First-principles data

| compound | symmetry | theory | result |
|---|---|---|---|
| TiAgCu4 | F-43m, no. 216 | EAM (force field) | unit cell volume 332.7 Å³; number of atoms in the cell 24 |
| hafnium(IV) silicate | P2, no. 3 | PET-MAD-S 1.6 (machine-learned potential) | unit cell volume (Z = 3) 296.2 Å³ |